Compound, Symmetry, System, Theory, Electronic specific-heat coefficient γ [mJ/(mol K²)]
orthorhombic GeNi5, #67, "(110) facet, 4.0 Å thick film", PBEsol+DMFT, 80.28
HgTi, -, "(101) slab, thickness of about 14 Å, with substitution of the outermost Hg by Ag", PBEsol+DMFT, 12.036
trigonal Mo2SeTe7V2, #156, -, PBEsol+DMFT, 39.55
orthorhombic SnTi5, #65, -, PBEsol+DMFT, 17.184
tetragonal Nb3Ru4Ta, #123, -, PBEsol+DMFT, 22.520
monoclinic Co2Fe, #15, [010] axis strained uniaxially by +1.2%, PBEsol+DMFT, 34.35
cubic SiTi3, #221, -, PBEsol+DMFT, 12.832
Re5Ni, P4/mmm, on the lattice of Mn5Ni, PBEsol+DMFT, 9.474